DFT results

CaY2Se3 in Immm | r²SCAN | unit cell volume (12 atoms) 292.4 Å³
VNi in P4/mmm | GGA-PBEsol | cell volume V 22.85 Å³ | number of atoms in the cell 2
V9Mn3B8 in P2/m | GGA-PBE | unit cell volume 190.0 Å³ | number of atoms in the cell 20
CdSnSe2 in P4/mmm | SevenNet-l3i5 (machine-learned potential) | volume of the unit cell 102.0 Å³ | number of atoms in the cell 4 | volume per atom 25.51 Å³
Pd2CuSn2 in C2/m | GGA-PBEsol | cell volume 181.3 Å³ | number of atoms in the cell 10
W2Cr in Cmcm | GGA-PBEsol | volume of the unit cell (Z = 4) 171.4 Å³ | volume per atom 14.28 Å³
Al6BP7 in R3m | GFN1-xTB (tight binding) | unit cell volume (hexagonal axes, 42 atoms) 846.6 Å³
TlIrTe2 in P-3m1 | LDA+SOC | unit cell volume 103.7 Å³ | number of formula units Z 1